DFT results

formula & space group & functional & ρ$_{calc}$ [g cm⁻³] & energy above the convex hull of competing phases [meV per atom] & D(E$_F$) [per eV per atom] \\
\hline
Ni$_2$Fe$_4$V$_5$Sc$_2$Sb$_7$ & I$\bar{4}$m2 & DFT-PBEsol & 7.53 & 64 & 0.52 \\